Calculated properties

formula & symmetry & system & theory & result \\
\hline
haydeeite (MgH6Cu3O6Cl2) & - & phosphorus substitutional on oxygen (PO), 1 in 18 & N12 & total spin magnetic moment of the cell 5.986 Bohr magnetons; maximum spin magnetic moment on a single atom 0.565 Bohr magnetons \\
Sc2Se3 & C2/m, #12 & - & r²SCAN & incompressibility 52 GPa \\